intermetallic Sc4PdIn12 (space group Im-3m)
functional: r²SCAN
ε2 at 3 eV excluding the intraband (Drude) term: 17
ε2 at 5 eV excluding the intraband (Drude) term: 6.0

Hf3Se4Te2 (space group P-3m1)
functional: HSE06+D3(BJ)
calculated energy gap: 0.00 eV